| Compound | Space group | Method | Unit cell volume [Å³] | Number of atoms in the cell |
|---|---|---|---|---|
| As1 Li2 Rb1 | Fm-3m | HSE06 hybrid DFT | 345.7 | 16 |